DFT results

ordered Mg0.5Zn0.5O (space group Cm), neutral oxygen vacancy defect (site 3 of 8), 32-atom cell, μi = μi(pure element) by DFT-PBEsol → E_form 4.8 eV
WC-type NbN (space group P-6m2), neutral N vacancy, 36-atom cell, Nb-rich by DFT-r2SCAN → E_form 2.1 eV
ordered Ge0.75Si0.25 (space group R-3m), neutral silicon vacancy defect, 32-atom cell, Ge-rich growth conditions by DFT-PBEsol (remark: doubtful) → E_form 2.1 eV
ordered GaTe0.25Se0.75 (space group P3m1), neutral gallium vacancy defect (site 4 of 4), 32-atom cell, μi = μi(pure element) by PET-OMat-S (machine-learned potential) (remark: doubtful: it includes the strain energy of another functional's geometry) → E_form 2.0 eV
ZnLa2TiO6 (space group R-3), neutral zinc-on-lanthanum antisite, 30-atom cell, μi = μi(pure element) by DFT-PBE → E_form 7.7 eV
Nb2WMoSe8 (space group Pmm2), neutral interstitial tungsten, 24-atom cell, μi = μi(pure element) by revTPSS (remark: doubtful: it includes the strain energy of another functional's geometry) → E_form 2.1 eV
ordered ZnS0.5Se0.5 (space group R3m), neutral zinc vacancy defect (next to 3 S and 1 Se), 28-atom cell, μi = μi(pure element) by LAK (remark: doubtful: it includes the strain energy of another functional's geometry) → E_form 4.3 eV
InGa2AlAs4 (space group Pm), neutral arsenic vacancy defect (next to 3 Ga and 1 In), 32-atom cell, μi = μi(pure element) by PET-OMat-S (machine-learned potential) → E_form 2.3 eV
double perovskite Ba2CoWO6, neutral oxygen vacancy defect, O-rich by r2SCAN+U → E_form 6.0 eV
Sb2Se2Te (space group R-3m), neutral Te-on-Se antisite, 35-atom cell, from the pure elements by PET-OMat-S (machine-learned potential) (remark: doubtful: it includes the strain energy of another functional's geometry) → E_form 0.3 eV
Rb2SbCl6 (space group Fm-3m), neutral chlorine vacancy defect, 36-atom cell, μi = μi(pure element) by DFT-PBEsol → E_form 1.0 eV
NaAg2 (space group Fd-3m), neutral sodium vacancy defect, 24-atom cell, Ag-rich growth conditions by PET-OMat-S (machine-learned potential) → E_form 0.6 eV
Li2Ga2SiGe (space group P-4m2), neutral gallium-on-silicon antisite, 24-atom cell, μi = μi(pure element) by DFT-PBEsol → E_form -0.3 eV
ordered Mg0.5Cd0.5Te (space group R3m), neutral magnesium-on-cadmium antisite, 28-atom cell, μi = μi(pure element) by DFT-PBEsol → E_form -0.9 eV
Mo3S4SeTe (space group Cm), neutral interstitial tellurium, 27-atom cell, μi = μi(pure element) by r2SCAN+D3(BJ) → E_form 4.9 eV
YPtGa3 (space group I-4m2), neutral gallium vacancy defect (4-fold site), 25-atom cell, μi = μi(pure element) by r2SCAN+D3(BJ)-ATM (remark: doubtful: it includes the strain energy of another functional's geometry) → E_form 0.7 eV